When the (111) face of BePu2Si3 (Fmmm, orthorhombic) is calculated with RPBE, the adsorption energy of H by RPBE is -0.44 eV.
We ran HSE06 on Cs3YNp2Se6 (C2/m) and found that its calculated least direct gap is 1.79 eV.
When Ga vacancy in GaAl3N4 (P-43m) (in the growth that favours it most) is calculated with r²SCAN with HSE06 band edges, the formation energy with Fermi level in mid gap is 7.46 eV.
When Mg2EuSi2 (I4/mmm, tetragonal) is calculated with r2SCAN, the permittivity at 633 nm (ε1) is 7.8 and the permittivity at 633 nm (ε2) is 15.
When ZrY2Te4 (C2/m, monoclinic) is calculated with r²SCAN+rVV10, the elastic constant (C44) is 20.6 GPa, the elastic constant (C55) is 18.2 GPa, the elastic constant (C66) is 45.6 GPa, the elastic constant (C15) is -1.0 GPa, the elastic constant (C25) is 4.4 GPa and the elastic constant (C35) is 9.0 GPa.
We ran PBEsol on silver replacing copper (Ag_Cu) in Sn2CuS4 (I41/amd, tetragonal) (1 in 4) and found that its lattice constant a is 7.493 Å, its lattice constant c is 10.61 Å, its mean distance from the doped site to its 4 nearest neighbours is 2.434 Å and its change in volume per atom is 2.168 %.
We ran r²SCAN+U on the (01-12) face of TiZrF6 (R-3m, rhombohedral) (F-terminated, with ZrTiF4 beneath) and found that its empty surface states below conduction bottom is 0.30 eV and its tensile surface stress averaged over directions is 0.4 N/m.
We ran r2SCAN on AlSc2Ge2 (C2/m, monoclinic) and found that its field gradient Vzz (Al) is 0.99 ×10²¹ V/m², its field gradient's asymmetry (Al) is 0.47, its quadrupole coupling size (Al) is 3.52 MHz and its highest NQR line (Al) is 1.02 MHz.
We ran PBEsol on Si2ZrTiO8 (Imm2, orthorhombic) and found that its volume is 9.7 Å³/atom.
We ran r²SCAN+rVV10 on GaLa3P (C2/m, monoclinic) and found that its energy of formation is -0.94 eV/atom.
We ran r2SCAN on Rh2Ni3Co2 (C2/m, monoclinic) and found that its electrons per atom (filled shells, Co 3d) is 7.6, its band centre from the Fermi level (filled shells, Co 3d) is -2.96 eV, its electrons per atom (filled shells, Ni 3d) is 8.8, its band centre from the Fermi level (filled shells, Ni 3d) is -2.32 eV, its electrons per atom (filled shells, Rh 4d) is 8.3 and its band centre from the Fermi level (filled shells, Rh 4d) is -3.11 eV.
We ran r²SCAN+rVV10 on ScTlCs2I6 (R-3, rhombohedral) and found that its volume is 45.3 Å³/atom.
We ran r2SCAN on AgPt6Sb (Fm-3m, cubic) and found that its shear modulus is 53.0 GPa, its Young's modulus is 147 GPa, its Poisson ratio is 0.39, its density is 18.1 g/cm³, its hydrostatic bulk modulus is 219 GPa and its universal anisotropy index is 0.31.
When LaYGaGe (C2) is calculated with r2SCAN, the volume is 25.5 Å³/atom.
We ran r²SCAN+rVV10 with HSE06 band edges on tellurium on the zinc site (Te_Zn) in ZnCd4Te5 (R3m, rhombohedral) and found that its unpaired electrons (charge +2) is 0.00, its unpaired electrons (charge +1) is 1, its unpaired electrons (charge 0) is 0.00, its unpaired electrons (charge -1) is 1 and its unpaired electrons (charge -2) is 0.00.
We ran r²SCAN with HSE06 band edges on the hydrogen interstitial (H_i) in Pt3Mg2O8 (C2/m, monoclinic) (in equilibrium with the phases into which the crystal would decompose) and found that its formation energy with Fermi level at valence band top (charge +1) is -0.43 eV, its formation energy with Fermi level at valence band top (charge 0) is 1.58 eV and its formation energy with Fermi level at valence band top (charge -1) is 4.01 eV.
When ZnKRbTe (F-43m, cubic) is calculated with PBEsol, the volume is 35.2 Å³/atom.
When VTa2F12 (P-1, triclinic) is calculated with HSE06, the electronic permittivity is 2.33, the refractive index is 1.53, the birefringence is 0.014, the reflectance below the gap is 0.043 and the electronic polarisability is 14.7 Å³ per formula unit.
When In2Pd2Ca (P21/m, monoclinic) is calculated with r2SCAN, the absorption of a small sphere in water (400 to 700 nm) is 24 μm²/μm³ and the absorption of a small sphere in water (700 to 1350 nm) is 6.1 μm²/μm³.
We ran r²SCAN+rVV10 on C26H22N6 (P-1) and found that its energy above hull is 201 meV/atom, its cohesive energy is 5.18 eV/atom and its density is 1.44 g/cm³.
When the lanthanum self-interstitial (La_i) in lanthanum orthoantimonate (P21/c, monoclinic) is calculated with r²SCAN with HSE06 band edges, the unpaired electrons (charge +3) is 0.00, the unpaired electrons (charge +2) is 1 and the unpaired electrons (charge +1) is 0.00.
When beryllium replacing boron (Be_B) in CaAlO4B (Ccc2, orthorhombic) is calculated with r²SCAN with HSE06 band edges, the zero phonon line (electron capture at charge 0) is 4.82 eV, the relaxation energy (electron capture at charge 0) is 1.47 eV, the mean phonon energy (electron capture at charge 0) is 73 meV, the lower bound on the Huang Rhys factor (electron capture at charge 0) is 20.2, the classical barrier to nonradiative capture (electron capture at charge 0) is 1.91 eV and the emission peak if radiative (electron capture at charge 0) is 3.35 eV.
When PdHf (Cmcm, orthorhombic) is calculated with PET-MAD-S 1.6 (machine-learned potential), the lowest optical phonon at the zone centre (negative if imaginary) is 99.74 cm⁻¹.
When the strontium vacancy (V_Sr) in SrZr4P6O24 (R-3, rhombohedral) (in the growth that favours it most) is calculated with r²SCAN with HSE06 band edges (remark: further charges may be stable), the formation energy with Fermi level in mid gap is -0.63 eV.